rhombohedral Rb1 S2 Tb1 [R-3m, #166] by hybrid DFT (HSE06) (remark: 4f levels left out) → computed min. direct gap 3.87 eV, computed band gap with SOC 3.12 eV
orthorhombic Ba3 Ge1 Mg1 N4 [Pnna, #52], at 600 K by DFT (r2SCAN) → median mean free path of heat carriers 7.3 nm, median velocity of the phonons responsible for heat conduction 2.0 km s⁻¹, median lifetime of heat-carrying phonons 3.5 ps
Mn5Fe3 [Cmmm] by DFT (r2SCAN) → modulus of rigidity 66.0 GPa, tensile modulus 167 GPa, Poisson's ratio σ 0.27, mass density 7.25 g/cm³, modulus of hydrostatic compression 119 GPa, elastic anisotropy (universal index) 2.6
rhombohedral Fe1 Ni1 [R-3m, #166] by HISS → computed band gap 0.0 eV
tetragonal Ga2 Ir3 Mg1 [P4/mmm, #123] by DFT (r2SCAN) → ratio of absorption cross-section to particle volume for a small sphere suspended in water at wavelengths of 400 to 700 nm 16 μm²/μm³, ratio of absorption cross-section to particle volume for a small sphere suspended in water at wavelengths of 700 to 1350 nm 8.1 μm²/μm³
cubic trihafnium tetranitride, substitutional silicon impurity at the nitrogen site, in equilibrium with the phases into which the crystal would decompose by r2SCAN with HSE06 band edges → defect formation energy at the valence band maximum (q = +3) 7.14 eV, defect formation energy at the valence band maximum (q = +2) 8.46 eV, defect formation energy at the valence band maximum (q = +1) 9.15 eV, defect formation energy at the valence band maximum (q = 0) 10.72 eV, defect formation energy at the valence band maximum (q = -1) 11.89 eV
orthorhombic Al1 Br6 K3 [Cmc2_1, #36] by r2SCAN+rVV10 → minimum aluminum–bromine bond distance d_min 2.30 Å, minimum potassium–bromine bond distance d_min 3.12 Å
hexagonal Al1 Fe3 Zr2 [P6_3/mmc, #194] by DFT (r2SCAN) → magnetic moment per atom 0.0 μB per atom
rhombohedral P3 Sb1 [R3, #146] by OFR2 → cell volume per atom 22 Å^3/atom
rhombohedral Cu1 F12 Rb6 [R-3, #148] by DFT (r2SCAN) → E_hull 58 meV atom⁻¹, atomisation energy per atom 3.25 eV per atom, mass density 3.41 g/cm³
tetragonal In3 Ti4 V1 [P4/mmm, #123] by DFT (r2SCAN) → minimum titanium–vanadium bond distance d_min 2.64 Å, minimum titanium–indium bond distance d_min 2.95 Å
SrZrAs2 [R3m] by r2SCAN+rVV10 → Sr 4d partial density of states at the Fermi level per eV per Sr atom 0.11, Zr 4d partial density of states at the Fermi level per eV per Zr atom 0.21, As 4s partial density of states at the Fermi level per eV per As atom 0.001, As 4p partial density of states at the Fermi level per eV per As atom 0.13
SrRh2Zn5 [Immm] by DFT (r2SCAN) → perceptual lightness L* 83, colour parameter a* 2, b* value 8, CIE 1976 a,b chroma 8
monoclinic Sc2 Sn4 Ti3 [P2_1/c, #14] by DFT (r2SCAN) → cell volume per atom 21 Å^3/atom
Sc2WRu5Si2 [P4/mbm] by DFT (r2SCAN) → Sc 3d partial density of states at the Fermi level per eV per Sc atom 0.034, W 5d partial density of states at the Fermi level per eV per W atom 0.19, Ru 4d partial density of states at the Fermi level per eV per Ru atom 0.092, Si 3p partial density of states at the Fermi level per eV per Si atom 0.017
hexagonal close-packed aluminium by DFT (r2SCAN) → upper limit of the phonon spectrum 343 cm-1, ⟨ω_ph⟩ 222 cm-1, equivalent Debye temperature for the first phonon frequency moment 427 K, width of the widest forbidden frequency range between phonon bands 0 cm-1, vibrational energy at 0 K 41.4 meV atom⁻¹, constant-volume specific heat capacity at 298 K 0.835 J/g·K [measured: Al (phase not stated): Debye temperature 418 K (1 to 20 K, calorimetric)]
orthorhombic Ag2 Ge1 S1 Se2 [Cmc2_1, #36] by r2SCAN+rVV10 → enthalpy of formation -0.2 eV per atom
orthorhombic Hf1 N1 Ti1 [Cmmm, #65] by hybrid DFT (HSE06) → computed band gap 0.0 eV
C12H8CdN2O5 [P-1] by r2SCAN+rVV10 → elastic stiffness constant C24 -8.9 GPa, elastic stiffness constant C25 1.7 GPa, elastic stiffness constant C26 -12.2 GPa, elastic stiffness constant C34 -19.8 GPa, elastic stiffness constant C35 -7.4 GPa, elastic stiffness constant C36 -0.4 GPa
orthorhombic Al2 In1 N3 [Cmc2_1, #36], free holes by HSE06 + spin-orbit coupling → thermopower at 600 K for a doping level of 1e+18 cm⁻³ 797 uV/K, thermopower at 600 K for a doping level of 1e+19 cm⁻³ 599 uV/K, thermopower at 600 K for a doping level of 1e+20 cm⁻³ 404 uV/K, thermopower at 600 K for a doping level of 1e+21 cm⁻³ 220 uV/K
hexagonal Au1 Y1 Zn1 [P-62m, #189] by DFT (r2SCAN) → perceptual lightness L* 80, colour parameter a* -6, b* value -1, CIE 1976 a,b chroma 6
monoclinic Ba3 C4 Co1 [C2/m, #12] by DFT (r2SCAN) → modulus of rigidity 17.6 GPa, tensile modulus 46.5 GPa, Poisson's ratio σ 0.32, mass density 5.09 g/cm³, modulus of hydrostatic compression 39.3 GPa, elastic anisotropy (universal index) 5.5
rhombohedral Gd4 O9 Sr3 [R3, #146] by DFT (r2SCAN) → N_V (300 K) 2.9e+20 cm^-3, spacing between the uppermost valence band and the next one of like spin 0.05 eV, E_VBM − E_VBM(opposite spin) 0.05 eV
tetragonal Fe1 Mn2 [I4/mmm, #139] by DFT (r2SCAN) → bulk modulus B_0 98 GPa
rhombohedral Ag8 F6 Se1 [R-3, #148] by DFT (r2SCAN) → V_zz(Se) 12.3 ×10²¹ V/m², EFG asymmetry (Se) 0.00, V_zz(F) 5.39 ×10²¹ V/m², EFG asymmetry (F) 0.44
ZnVO3 [P-1], (010) surface, ending in O over VO by DFT (r2SCAN) → γ_surf 0.9 J/m²
monoclinic Br6 K2 Th1 [P2_1/c, #14] by r2SCAN+rVV10 → minimum thorium–bromine bond distance d_min 2.83 Å, minimum potassium–bromine bond distance d_min 3.28 Å
tetragonal Mn2 Rh1 V3 [P4/mmm, #123] by DFT (r2SCAN) → log-log slope of magnetic moment versus volume 1.95, modulus of hydrostatic compression 114 GPa
CrFe3 [Cmmm] by DFT (r2SCAN) → average Cr Bader charge 0.22 e, average Fe Bader charge -0.07 e
BaSrTe4 [P4/nbm], electrons by r2SCAN + spin-orbit coupling (remark: The undoped crystal's own electrons and holes change the coefficient by 10 μV/K or more up to 10¹⁸ per cm³ at 600 K and up to 10¹⁹ at 900 K, and the second set's often at heavier doping and lower temperature too. Those values hang on the gap, and on giving electrons and holes the same relaxation time. r2SCAN usually makes a gap too narrow. HSE06 gives these bands a gap of 0.94 eV) → highest power factor normalised by the relaxation time at 300 K 36 ×10¹⁰ W/(m K² s), highest power factor normalised by the relaxation time at 600 K 94 ×10¹⁰ W/(m K² s), highest power factor normalised by the relaxation time at 900 K 130 ×10¹⁰ W/(m K² s)
monoclinic Ce2 K3 Se6 U1 [C2/m, #12] by r2SCAN+rVV10 → abs(m_spin) on Ce (SOC) 1.04 Bohr magnetons, abs(m_spin) on U (SOC) 2.50 Bohr magnetons, total m_s (with SOC) 4.87 μB per formula unit
triclinic O3 Pu1 V1 [P-1, #2] by r2SCAN+U → magnetic moment per atom 0.0 μB per atom